According to DFT-PBE, AgRuF8 (P-1) has a conventional cell volume (Z = 1) of 164.7 Å³.